Q: What does r²SCAN give for orthorhombic Al1 In1 N4 Sc2 [Cmmm, No. 65]?
A: The cell volume is 176.0 Å³ and the number of formula units Z is 2.

Task: estimate the GGA-PBEsol result for monoclinic Fe1 Hf1 Ta4 [C2/m, No. 12].
Answer: cell volume V (Z = 2) 202.2 Å³ and volume per atom 16.85 Å³

Task: estimate the GGA-PBEsol result for delta-Y₂S₃.
Answer: cell volume (Z = 6) 691.5 Å³

Q: What does GGA-PBEsol give for monoclinic Co3 Ni2 Si10 [C2/m, No. 12]?
A: The unit-cell volume is 378.3 Å³ and the number of atoms in the cell is 30.

Q: What does GGA-PBEsol give for Li2AlGaSeTe3 [P1]?
A: The unit cell volume is 222.4 Å³, the number of formula units Z is 1 and the volume per atom is 27.80 Å³.

Q: What does r²SCAN give for tetragonal Al1 C1 Fe2 Pd1 [P4/mmm, No. 123] (remark: doubtful)?
A: The cell volume is 60.02 Å³ and the number of formula units Z is 1.

Task: estimate the r2SCAN+rVV10 result for KMn2InTe4 [I-42m].
Answer: cell volume V (16 atoms) 546.9 Å³ and volume per atom 34.18 Å³

Q: What does vdW-DF-C09 give for orthorhombic Bi1 F3 [Cmcm, No. 63]?
A: The cell volume (16 atoms) is 216.2 Å³.

Task: estimate the r²SCAN result for rhombohedral Cd1 Pb4 S1 Te4 [R3m, No. 160].
Answer: unit cell volume (hexagonal axes) 950.0 Å³ and number of formula units Z 3

Task: estimate the HSE result for monoclinic Bi5 Na1 Nb4 O18 [Cm, No. 8].
Answer: unit cell volume 767.8 Å³ and number of formula units Z 2

Task: estimate the r²SCAN result for orthorhombic Ba2 Cu3 Sn5 [Ibam, No. 72].
Answer: volume of the unit cell (40 atoms) 1001 Å³ and volume per atom 25.03 Å³

Q: What does GGA-PBEsol give for B2 CoAl [Pm3̄m, No. 221]?
A: The unit cell volume (2 atoms) is 22.66 Å³.

Q: What does r2SCAN+D3(BJ)-ATM give for cubic Ir1 P1 S1 [P2₁3, No. 198]?
A: The unit-cell volume (12 atoms) is 180.6 Å³.

Q: What does PET-OMAD-S (machine-learned potential) give for tetragonal Pt2 Ta1 V1 [P4/mmm, No. 123]?
A: The cell volume V is 59.30 Å³ and the number of atoms in the cell is 4.

Task: estimate the PET-OMat-S (machine-learned potential) result for tetragonal Mo2 Pt1 Ti3 [P4/mmm, No. 123].
Answer: unit cell volume 94.69 Å³ and number of atoms in the cell 6

Q: What does HSE give for orthorhombic Ba1 Ca2 F6 [Immm, No. 71]?
A: The conventional cell volume is 281.9 Å³ and the number of atoms in the cell is 18.